Simulation summary

NaAtBr2 [No. 166]
functional: HSE
theoretical band gap Eg: 1.69 eV

Ga2TeS2 [I41md], F on Te's site, in the growth that favours it most
functional: r2SCAN+rVV10 with HSE06 band edges
formation energy (charge +1, Fermi level at VBM): 0.67 eV
formation energy (charge 0, Fermi level at VBM): 1.99 eV
formation energy (charge -1, Fermi level at VBM): 3.54 eV

Ni3In [No. 139]
functional: r²SCAN
bulk resistivity times mean free path along the axis where the product is largest: 17.4 ×10⁻¹⁶ Ω m²

Fe2Co2Al7 [No. 12], (010) face, 11.1 Å film
functional: r²SCAN
electronic density of states near the Fermi level (within about 0.2 eV): 0.405 states/eV per atom
spin polarization near EF: -23.47 %
maximum spin magnetic moment on a single atom: 2.259 μ_B

SrCaO2 [I41/amd], Co on Ca's site, in the growth that favours it most
functional: r2SCAN with HSE06 band edges
formation energy (charge -3, Fermi level at VBM): 15.07 eV

CaLa4Ag5 [No. 123], (110) face, 7.8 Å film
functional: HSE
theoretical band gap Eg: 0.00 eV

CaYCuSe2S [No. 63], hole transport
functional: HSE06 with spin–orbit coupling
thermoelectric power (TEP) at 900 K with doping of 1e+18 per cubic centimetre: 655 μV/K
thermoelectric power (TEP) at 900 K with doping of 1e+19 per cubic centimetre: 458 μV/K
thermoelectric power (TEP) at 900 K with doping of 1e+20 per cubic centimetre: 272 μV/K
thermoelectric power (TEP) at 900 K with doping of 1e+21 per cubic centimetre: 130 μV/K

LaScNiP2 [No. 164], (01-13) face, no spin
functional: r²SCAN
work function: 3.71 eV

YRh2PtB [No. 123]
functional: r²SCAN
occupation n_2p per B atom: 2.5
centre of gravity of the occupied B 2p states with respect to the Fermi energy: -5.20 eV

TaMo10 [C2/m], (110) surface, 8.3 Å film
functional: r²SCAN
surface formation energy: 3.34 J/m^2

ordered Hg0.75Zn0.25S [No. 215], electron carriers
functional: HSE06 with spin–orbit coupling
thermoelectric power (TEP) at 900 K with doping of 1e+18 per cubic centimetre: -356 μV/K
thermoelectric power (TEP) at 900 K with doping of 1e+19 per cubic centimetre: -176 μV/K
thermoelectric power (TEP) at 900 K with doping of 1e+20 per cubic centimetre: -63 μV/K

Ti3NiIr2Al3 [No. 189]
functional: r²SCAN
avg. Bader charge (Ti): 1.46 e
avg. Bader charge (Ni): -3.12 e
avg. Bader charge (Ir): -2.97 e
avg. Bader charge (Al): 1.57 e

ZnPd(NH3)4(C2O4)2·4H2O [No. 23]
functional: r2SCAN with spin–orbit coupling
magnitude of the valence-band spin splitting: 0.00 meV
SOC-induced conduction-band spin splitting: 0.00 meV

Mg6Ag5Zn [No. 10]
functional: r²SCAN
theoretical band gap Eg: 0.00 eV

LiBa2AlGe2 [No. 72]
functional: r²SCAN
avg. Bader charge (Li): 0.85 e
avg. Bader charge (Ba): 1.14 e
avg. Bader charge (Al): 1.30 e
avg. Bader charge (Ge): -2.22 e

ScBeB [No. 194]
functional: GGA-PBEsol
formation energy from the elements: -0.39 eV atom⁻¹

Hf3Cu6Ga5 [Immm]
functional: r²SCAN
formation energy from the elements: -0.34 eV atom⁻¹

MgCr2Se4 [No. 227]
functional: r²SCAN
G-modulus: 29.1 GPa
Young's modulus (Y): 76.9 GPa
ν: 0.32
crystal density: 4.79 g/cm³
bulk modulus: 71.6 GPa
universal anisotropic index: 0.69

HfNbC2 [No. 166]
functional: r2SCAN with the coupling to phonons
r2SCAN Sommerfeld coefficient: 4.66 mJ/(mol K²)

CrAl3 [I4/mmm]
functional: PET-OMat-S (machine-learned potential)
remark: not the ground state
cell volume per atom: 14.7 Å^3/atom

Sr2(SO3)(SO4) [No. 8]
functional: r²SCAN
formation energy from the elements: -2.34 eV atom⁻¹

HfIr2In [No. 139]
functional: PET-OMAD-S (machine-learned potential)
formation energy from the elements: -0.64 eV atom⁻¹

Sr2IrPtN2 [Pmmm]
functional: r²SCAN
cell volume per atom: 18.7 Å^3/atom

Ca6Pd2N [No. 14]
functional: r²SCAN
C11: 59.6 GPa
C12: 27.9 GPa
C13: 23.9 GPa
C22: 56.3 GPa
C23: 32.6 GPa
C33: 50.8 GPa